crystal; space group; functional; g(EF) [per eV per atom]
Mn2Au; I4/mmm; r2SCAN; 0.24
CaRh5Sb2; Immm, No. 71; r2SCAN; 0.78